Simulation summary

Task: estimate the r2SCAN result for V$_{3}$Mo$_{3}$Si$_{2}$ (R32).
Answer: bulk modulus 240 GPa

Task: estimate the HSE06 result for Cs$_{2}$Mg$_{2}$BiSb (P4mm).
Answer: theoretical smallest valence-to-conduction band separation at the same k-point 1.33 eV, theoretical energy gap including spin-orbit interaction 0.76 eV and theoretical lowest direct bandgap including spin-orbit interaction 0.87 eV

Task: estimate the PBEsol result for BaSrB$_{2}$O$_{5}$ (P1).
Answer: Θ$_{D}$ (elastic) 341.2 K

Task: estimate the DD-RSH-CAM result for V on Li's site in Li2O (Fm-3m).
Answer: trap depth E$_{c}$ − E$_{t}$ (4+/3+) 8.65 eV, trap level E$_{t}$ − E$_{v}$ (3+/2+) 1.70 eV, trap depth E$_{c}$ − E$_{t}$ (3+/2+) 7.42 eV and trap level E$_{t}$ − E$_{v}$ (2+/1+) 4.71 eV

Task: estimate the PET-OMAD-S (machine-learned potential) result for ordered SnS$_{0.75}$Te$_{0.25}$ (C2/m).
Answer: G$_{Hill}$ 24.36 GPa, Young's modulus (Voigt–Reuss–Hill average) 63.33 GPa, isotropic Poisson ratio (VRH) 0.300, longitudinal sound velocity v$_{l}$ (polycrystalline) 3.861 km s⁻¹, v$_{t}$ (polycrystal) 2.064 km s⁻¹ and Θ$_{D}$ (elastic) 233.6 K

Task: estimate the r2SCAN result for CuAgAl$_{2}$S$_{2}$Te$_{2}$ (C2) (P1 order with 50% unlike pairs) (remark: doubtful).
Answer: m$_{h}$* (harmonic average over directions) 0.586 m₀

Q: What does HSE06+SOC give for n-type conduction in anti-K2NiF4-type Sr$_{4}$Sb$_{2}$O?
A: The Seebeck coefficient α for a doping density of 1e+18/cm³ at 600 K is -429 μV/K, the Seebeck coefficient α for a doping density of 1e+19/cm³ at 600 K is -237 μV/K and the Seebeck coefficient α for a doping density of 1e+20/cm³ at 600 K is -89 μV/K.

Q: What does r2SCAN give for HfAu$_{3}$ (I4/mmm)?
A: The average volume per atom is 18.0 Å^3/atom.

Task: estimate the HSE06 result for AcInF$_{6}$ (Fm$\bar{3}$m).
Answer: theoretical E$_{gap}$ 7.73 eV

Task: estimate the r2SCAN result for the (111) surface plane of Y$_{2}$Ti$_{2}$O$_{7}$ (C2/m) (terminated by O over O and Y, from the bulk band edges).
Answer: CBM depth below vacuum 2.19 eV

Task: estimate the PBEsol result for Nb$_{3}$IrNi$_{2}$ (P4/mmm).
Answer: formation energy -0.27 eV atom⁻¹

Task: estimate the r²SCAN+rVV10 result for NaSbPo$_{2}$ (C2/c).
Answer: avg. Bader charge (Na) 0.83 e, avg. Bader charge (Sb) 0.34 e and avg. Bader charge (Po) -0.59 e

Q: What does r2SCAN give for the (110) surface of Hf2Se3 (P21/m) (12.7 Å film)?
A: The theoretical E$_{gap}$ is 0.00 eV.

Task: estimate the dielectric-dependent PBE0 result for a-Ta$_{0.8}$La$_{0.2}$O$_{2.3}$ on an InAs substrate (remark: a learned potential made the glass; this method failed its lab check).
Answer: theoretical gate dielectric bandgap 5.690 eV

Q: What does PBEsol give for RbAgH$_{2}$I$_{4}$ (I222)?
A: The theoretical E$_{gap}$ is 2.92 eV.

Q: What does HSE06+SOC give for electrons in LaSnSbO6 (P312)?
A: The highest power factor normalised by the relaxation time at 300 K is 2.7 ×10¹⁰ W/(m K² s), the highest power factor normalised by the relaxation time at 600 K is 7.4 ×10¹⁰ W/(m K² s) and the highest power factor normalised by the relaxation time at 900 K is 13 ×10¹⁰ W/(m K² s).